First-principles data

ScHfZrZn3 [I4/mmm]
functional: PET-MAD-S 1.6 (machine-learned potential)
unit cell volume (Z = 4): 435.9 Å³
volume per atom: 18.16 Å³

Ac₃Al₂VO₉ [P-3m1, No. 164]
functional: r2SCAN+U
unit-cell volume (Z = 1): 178.0 Å³

GeSi₃O₈ [P3, No. 143]
functional: DFT-r2SCAN
unit cell volume: 193.8 Å³
number of formula units Z: 1

Ag2SrSnS4 [C2/m]
functional: DFT (LDA)
cell volume: 320.9 Å³
number of formula units Z: 2